Calculated properties

CrB-type ThRu | r2SCAN meta-GGA | mean atoms-in-molecules (AIM) charge on Th: 1.32 e | mean atoms-in-molecules (AIM) charge on Ru: -1.32 e
cubic Rh2AuGe (Fm-3m, no. 225) | vdW-DF3-opt2 | volume: 15.0 Å^3/atom
tetragonal HfTi2Ga4 (I4/mmm, no. 139) | r2SCAN meta-GGA | volume: 16.4 Å^3/atom
rhombohedral NaLaTl2I6 (R3, no. 146), In(Tl) (site 1 of 2), x_In = 7.14% | HSE06 hybrid DFT | calculated widest gap in the density of states around EF: 3.708 eV | calculated E_gap (HOMO-LUMO): 3.708 eV
orthorhombic Hf3Ga (Cmcm, no. 63) | r2SCAN meta-GGA | CIE 1976 lightness: 79 | CIELAB a*: -5 | b* (CIELAB color): 7 | CIELAB chroma C*: 8
rocksalt HfN (Fm-3m, no. 225) | DFT (PBEsol) | bulk modulus B: 286 GPa [measured: bulk modulus = 260 GPa]
orthorhombic Os2Si3 (Pbcn, no. 60), Ga(Si), 8d site (0.13, 0.4, 0.4) | HSE06 hybrid DFT | ε(-1/0) − Ev: 0.00 eV | Ec − ε(-1/0): 1.42 eV
tetragonal InPS4 (I-4, no. 82), Mn(In), under the most favorable growth conditions for the defect | r2SCAN with HSE06 band edges | formation energy at the VBM for charge state -1: 1.84 eV | formation energy at the VBM for charge state -2: 5.73 eV
monoclinic BaNi2As2 (C2/c, no. 15) | r2SCAN meta-GGA | CIE 1976 lightness: 71 | CIELAB a*: 6 | b* (CIELAB color): 12 | CIELAB chroma C*: 14
tetragonal SmAlGe (I41md, no. 109) | HSE06 hybrid DFT | intrinsic Seebeck coefficient at 300 K: -1 uV/K | intrinsic Seebeck coefficient at 600 K: 7 uV/K | intrinsic Seebeck coefficient at 900 K: 9 uV/K
tetragonal CaAu3Ge (P4/nmm, no. 129) | r2SCAN meta-GGA | optical absorption per unit volume of a small spherical particle in water between 400 and 700 nm: 25 μm²/μm³ | optical absorption per unit volume of a small spherical particle in water between 700 and 1350 nm: 4.9 μm²/μm³
Co(C4H6N8)(N3)2 (P-1) | r2SCAN+rVV10 | elastic modulus c11: 99.4 GPa | elastic modulus c12: 3.0 GPa | elastic modulus c13: 4.9 GPa | elastic modulus c22: 49.6 GPa | elastic modulus c23: 37.8 GPa | elastic modulus c33: 50.6 GPa